{"formula": "Hf2ZrTiO8", "sg": "P-42m", "case": "Zr_i^×, 24-atom cell, chemical potentials of the pure elements", "xc": "PBEsol", "formation energy [eV]": 0.83}
{"formula": "Na3Cd2NpSe6", "sg": "C2/m", "xc": "r2SCAN+rVV10", "calculated least direct gap [eV]": 0.58, "calculated band gap with spin-orbit coupling [eV]": 0.51}